Calculated properties

formula & space group & method & tuned short-range exact-exchange mixing parameter [%] & Wannier spread Ω of the orbital used for tuning [Å²] \\
\hline
Cd3Te2Se & Cc, No. 9 & an optimally tuned hybrid (PBE-based) & 35.1 & 3.38 \\
W2PbO8 & P2/c, No. 13 & an optimally tuned hybrid (PBE-based) & 20.9 & 1.05 \\
Al2Sr3As4 & C2/c, No. 15 & an optimally tuned hybrid (PBE-based) & 28.5 & 3.47 \\
α-Bi2O3 & P21/c & an optimally tuned hybrid (PBE-based) & 19.3 & 1.21 \\
zircon-type tantalum borate & - & an optimally tuned hybrid (PBE-based) & 27.0 & 0.98 \\
kesterite ZnCu2SiTe4 & - & an optimally tuned hybrid (PBE-based) & 31.0 & 3.13 \\
(CH3NH3)2HgCl4 & Cmce, No. 64 & an optimally tuned hybrid (PBE-based) & 41.9 & 1.46 \\